| Formula | Symmetry | Method | Result | measured |
|---|---|---|---|---|
| orthorhombic Cu1 Sc1 Y1 | Pnma, orthorhombic | DFT (r2SCAN) | energy above the hull (EAH) 0.0 meV atom⁻¹; energy of cohesion 4.20 eV/atom; N(E_F) 0.66 per eV per atom; bare linear specific-heat coefficient γ_b 4.68 mJ/(mol K²); calculated density 4.91 g cm⁻³ | - |
| tetragonal Nb1 Rh1 Ta1 Ti1 | P4mm, tetragonal | DFT (r2SCAN) | energy above the hull (EAH) 67 meV atom⁻¹; energy of cohesion 6.50 eV/atom; N(E_F) 0.60 per eV per atom; bare linear specific-heat coefficient γ_b 5.68 mJ/(mol K²); calculated density 10.72 g cm⁻³; ΔE_f with SOC -0.374 eV/atom | - |
| tetragonal Au1 Sn4 | I4_1/a, tetragonal | DFT (r2SCAN) | energy above the hull (EAH) 135 meV atom⁻¹; energy of cohesion 3.22 eV/atom; N(E_F) 0.46 per eV per atom; bare linear specific-heat coefficient γ_b 5.40 mJ/(mol K²); calculated density 8.55 g cm⁻³; ΔE_f with SOC 0.078 eV/atom | Au1 Sn4 (Aea2): density 8.931 g/cm³ (297.8 K, specific gravity of alloy at this composition); Au1 Sn4 (phase not stated): formation enthalpy -9.25 kcal/mol (298.15 K) |
| monoclinic Eu2 F8 Ti1 | C2/m, monoclinic | DFT (r2SCAN) | energy above the hull (EAH) 0.0 meV atom⁻¹; energy of cohesion 5.48 eV/atom; N(E_F) 0.90 per eV per atom; bare linear specific-heat coefficient γ_b 23.4 mJ/(mol K²); calculated density 5.20 g cm⁻³ | - |
| tetragonal Fe2 Mo1 Pt9 | P4/mmm, tetragonal | DFT (r2SCAN) | energy above the hull (EAH) 25 meV atom⁻¹; energy of cohesion 5.79 eV/atom; N(E_F) 0.68 per eV per atom; bare linear specific-heat coefficient γ_b 19.3 mJ/(mol K²); calculated density 18.26 g cm⁻³; ΔE_f with SOC -0.264 eV/atom | - |
| Zr6RhPt | I4/mmm | DFT (r2SCAN) | energy above the hull (EAH) 43 meV atom⁻¹; energy of cohesion 6.15 eV/atom; N(E_F) 0.77 per eV per atom; bare linear specific-heat coefficient γ_b 14.48 mJ/(mol K²); calculated density 8.58 g cm⁻³; ΔE_f with SOC -0.490 eV/atom | - |
| monoclinic Li3 Np1 Se6 Sn2 | C2/m, monoclinic | DFT (r2SCAN) | energy above the hull (EAH) 49 meV atom⁻¹; energy of cohesion 3.66 eV/atom; N(E_F) 0.31 per eV per atom; bare linear specific-heat coefficient γ_b 8.8 mJ/(mol K²); calculated density 5.69 g cm⁻³; ΔE_f with SOC -1.090 eV/atom | - |
| tetragonal Au1 Mg6 Sn1 | P4/mmm, tetragonal | DFT (r2SCAN) | energy above the hull (EAH) 82 meV atom⁻¹; energy of cohesion 2.35 eV/atom; N(E_F) 0.32 per eV per atom; bare linear specific-heat coefficient γ_b 6.08 mJ/(mol K²); calculated density 4.68 g cm⁻³; ΔE_f with SOC -0.238 eV/atom | - |
| hexagonal Al1 B2 Ga1 Ta4 | P-6m2, hexagonal | DFT (r2SCAN) | energy above the hull (EAH) 96 meV atom⁻¹; energy of cohesion 6.86 eV/atom; N(E_F) 0.21 per eV per atom; bare linear specific-heat coefficient γ_b 4.08 mJ/(mol K²); calculated density 11.71 g cm⁻³; ΔE_f with SOC -0.537 eV/atom | - |
| Sr2Au4Sn3Ge | P-4m2 | DFT (r2SCAN) | energy above the hull (EAH) 19 meV atom⁻¹; energy of cohesion 3.65 eV/atom; N(E_F) 0.36 per eV per atom; bare linear specific-heat coefficient γ_b 8.6 mJ/(mol K²); calculated density 9.48 g cm⁻³; ΔE_f with SOC -0.562 eV/atom | - |
| Sc4PdInGa2 | R-3m | DFT (r2SCAN) | energy above the hull (EAH) 68 meV atom⁻¹; energy of cohesion 4.19 eV/atom; N(E_F) 0.48 per eV per atom; bare linear specific-heat coefficient γ_b 9.04 mJ/(mol K²); calculated density 5.76 g cm⁻³ | - |
| rhombohedral Al2 Co3 Ga2 | R-3m, rhombohedral | DFT (r2SCAN) | energy above the hull (EAH) 92 meV atom⁻¹; energy of cohesion 4.17 eV/atom; N(E_F) 0.46 per eV per atom; bare linear specific-heat coefficient γ_b 7.63 mJ/(mol K²); calculated density 6.81 g cm⁻³ | - |
| monoclinic Be1 I5 Y4 | C2/m, monoclinic | r2SCAN+rVV10 | energy above the hull (EAH) 0.0 meV atom⁻¹; energy of cohesion 4.01 eV/atom; N(E_F) 0.31 per eV per atom; bare linear specific-heat coefficient γ_b 7.3 mJ/(mol K²); calculated density 5.12 g cm⁻³; ΔE_f with SOC -1.144 eV/atom | - |
| YCuIn2 | I4/mmm | DFT (r2SCAN) | energy above the hull (EAH) 20 meV atom⁻¹; energy of cohesion 3.65 eV/atom; N(E_F) 0.28 per eV per atom; bare linear specific-heat coefficient γ_b 2.60 mJ/(mol K²); calculated density 7.42 g cm⁻³ | - |
| tetragonal C1 Sc2 Si1 Y1 | P4/mmm, tetragonal | DFT (r2SCAN) | energy above the hull (EAH) 102 meV atom⁻¹; energy of cohesion 5.58 eV/atom; N(E_F) 0.46 per eV per atom; bare linear specific-heat coefficient γ_b 5.35 mJ/(mol K²); calculated density 3.84 g cm⁻³ | - |
| tetragonal Ga5 La1 Ru1 | P4/mmm, tetragonal | DFT (r2SCAN) | energy above the hull (EAH) 100 meV atom⁻¹; energy of cohesion 3.97 eV/atom; N(E_F) 0.32 per eV per atom; bare linear specific-heat coefficient γ_b 5.25 mJ/(mol K²); calculated density 7.15 g cm⁻³ | - |
| tetragonal Au1 Nb2 Ni2 | P4/mbm, tetragonal | DFT (r2SCAN) | energy above the hull (EAH) 52 meV atom⁻¹; energy of cohesion 5.31 eV/atom; N(E_F) 0.78 per eV per atom; bare linear specific-heat coefficient γ_b 9.25 mJ/(mol K²); calculated density 11.23 g cm⁻³; ΔE_f with SOC -0.205 eV/atom | - |
| Hf4IrAg | P4/mmm | DFT (r2SCAN) | energy above the hull (EAH) 53 meV atom⁻¹; energy of cohesion 6.31 eV/atom; N(E_F) 0.51 per eV per atom; bare linear specific-heat coefficient γ_b 7.20 mJ/(mol K²); calculated density 14.3 g cm⁻³; ΔE_f with SOC -0.407 eV/atom | - |
| monoclinic Cr5 Rb1 Te8 | C2/m, monoclinic | r2SCAN+rVV10 | energy above the hull (EAH) 0.0 meV atom⁻¹; energy of cohesion 3.40 eV/atom; N(E_F) 0.23 per eV per atom; bare linear specific-heat coefficient γ_b 7.6 mJ/(mol K²); calculated density 5.97 g cm⁻³; ΔE_f with SOC -0.569 eV/atom | - |
| monoclinic Al3 Pd6 Zn1 | P2_1/m, monoclinic | DFT (r2SCAN) | energy above the hull (EAH) 52 meV atom⁻¹; energy of cohesion 4.43 eV/atom; N(E_F) 0.30 per eV per atom; bare linear specific-heat coefficient γ_b 7.2 mJ/(mol K²); calculated density 9.12 g cm⁻³ | - |
| BaAu9Sb2 | R-3m | DFT (r2SCAN) | energy above the hull (EAH) 91 meV atom⁻¹; energy of cohesion 3.35 eV/atom; N(E_F) 0.35 per eV per atom; bare linear specific-heat coefficient γ_b 10.0 mJ/(mol K²); calculated density 12.74 g cm⁻³; ΔE_f with SOC -0.188 eV/atom | - |
| TaNbAl2 | P4/mmm | DFT (r2SCAN) | energy above the hull (EAH) 75 meV atom⁻¹; energy of cohesion 5.70 eV/atom; N(E_F) 0.41 per eV per atom; bare linear specific-heat coefficient γ_b 3.88 mJ/(mol K²); calculated density 8.19 g cm⁻³; ΔE_f with SOC -0.310 eV/atom | - |
| TiFe6P4 | P-6m2 | DFT (r2SCAN) | energy above the hull (EAH) 56 meV atom⁻¹; energy of cohesion 4.68 eV/atom; N(E_F) 0.24 per eV per atom; bare linear specific-heat coefficient γ_b 6.2 mJ/(mol K²); calculated density 6.58 g cm⁻³ | - |
| Sr2AgAu3Ga4 | P-4m2 | DFT (r2SCAN) | energy above the hull (EAH) 3 meV atom⁻¹; energy of cohesion 3.38 eV/atom; N(E_F) 0.42 per eV per atom; bare linear specific-heat coefficient γ_b 9.9 mJ/(mol K²); calculated density 8.94 g cm⁻³; ΔE_f with SOC -0.591 eV/atom | - |